{"compound": "C1 Mo1 W1", "space_group": "P3m1", "method": "DFT (PBEsol)", "θ_D^el [K]": 507.4}
{"compound": "C1 N2 Nb1 Ta2", "space_group": "Amm2", "method": "r2SCAN meta-GGA", "θ_D^el [K]": 566.2}
{"compound": "marcasite-type RuP2", "space_group": "Pnnm", "method": "DFT (PBEsol)", "θ_D^el [K]": 656.0}
{"compound": "Pb4TeSe3", "space_group": "Pm-3m", "method": "DFT (PBE)", "θ_D^el [K]": 189.1}